Computed values

compound; symmetry; theory; result
Ga2Si2O7; P-1, no. 2; r2SCAN meta-GGA; unit cell volume (Z = 1) 121.2 Å³
SeO2 (selenium dioxide); Cmce, no. 64; r²SCAN+rVV10; "volume of the conventional unit cell 1174 Å³; number of atoms in the cell 72"